Computed values

compound	symmetry	functional	result	experiment
AgRh₅Zn₆	Immm	DFT (r2SCAN)	rigidity modulus 73.7 GPa; modulus of elasticity in tension 195 GPa; Poisson's ratio (μ) 0.32; crystal density 10.3 g cm⁻³; hydrostatic bulk modulus 179 GPa; AU 0.81	-
Nd₈O₉Se₃	P2₁/m	DFT (r2SCAN)	rigidity modulus 49 GPa; modulus of elasticity in tension 120 GPa	-
NiSb₃Ti₅	P6₃/mcm	DFT (r2SCAN)	rigidity modulus 71.4 GPa; modulus of elasticity in tension 181 GPa; Poisson's ratio (μ) 0.27; crystal density 7.06 g cm⁻³; hydrostatic bulk modulus 129 GPa; AU 0.10	-
CaO₆SnTe	P3̄1c	DFT (r2SCAN)	rigidity modulus 55.4 GPa; modulus of elasticity in tension 142 GPa; Poisson's ratio (μ) 0.28; crystal density 5.25 g cm⁻³; hydrostatic bulk modulus 94.6 GPa; AU 0.82	-
BaInIrZn₂	P4/mmm	DFT (r2SCAN)	rigidity modulus 29.4 GPa; modulus of elasticity in tension 78.0 GPa; Poisson's ratio (μ) 0.32; crystal density 7.69 g cm⁻³; hydrostatic bulk modulus 73.8 GPa; AU 10	-
phosphorus sesquisulfide	Pnma	r2SCAN+rVV10	rigidity modulus 6.0 GPa; modulus of elasticity in tension 15.2 GPa; Poisson's ratio (μ) 0.26; crystal density 2.15 g cm⁻³; hydrostatic bulk modulus 10.7 GPa; AU 0.74	P4S3 (phase not stated): density 2.03 g/cm³ (290 K, orthorhombic); P4S3 (α, Pnma): bulk modulus 5.9 GPa (298 K, isothermal)
IrZn₂	Cmcm	r2SCAN+rVV10	rigidity modulus 77 GPa; modulus of elasticity in tension 203 GPa	-
LiRh₃	Imm2	DFT (r2SCAN)	rigidity modulus 91.4 GPa; modulus of elasticity in tension 238 GPa; Poisson's ratio (μ) 0.30; crystal density 9.91 g cm⁻³; hydrostatic bulk modulus 199 GPa; AU 0.35	-
GeSSc₂	R3̄m	DFT (r2SCAN)	rigidity modulus 52 GPa; modulus of elasticity in tension 129 GPa	-
LiPd₄Zn₈	I4/mmm	DFT (r2SCAN)	rigidity modulus 39 GPa; modulus of elasticity in tension 102 GPa	-
LaB3O6	P21/c	DFT (r2SCAN)	rigidity modulus 112 GPa; modulus of elasticity in tension 279 GPa	-
SnSrZn	P6₃/mmc	DFT (r2SCAN)	rigidity modulus 34.2 GPa; modulus of elasticity in tension 81.3 GPa; Poisson's ratio (μ) 0.19; crystal density 5.33 g cm⁻³; hydrostatic bulk modulus 40.8 GPa; AU 0.56	-
Fe₅Rh	Cmmm	DFT (r2SCAN)	rigidity modulus 77.8 GPa; modulus of elasticity in tension 206 GPa; Poisson's ratio (μ) 0.32; crystal density 8.59 g cm⁻³; hydrostatic bulk modulus 191 GPa; AU 0.62	-
Al₂Sr₈Zn	C2/m	DFT (r2SCAN)	rigidity modulus 11.7 GPa; modulus of elasticity in tension 29.0 GPa; Poisson's ratio (μ) 0.24; crystal density 3.10 g cm⁻³; hydrostatic bulk modulus 17.8 GPa; AU 0.92	-
AgIr₃Y₄	R3̄m	DFT (r2SCAN)	rigidity modulus 43.4 GPa; modulus of elasticity in tension 116 GPa; Poisson's ratio (μ) 0.34; crystal density 10.4 g cm⁻³; hydrostatic bulk modulus 120 GPa; AU 0.08	-
Au₃Bi₄Sm₃	I4̄3d	DFT (r2SCAN)	rigidity modulus 38 GPa; modulus of elasticity in tension 97 GPa	-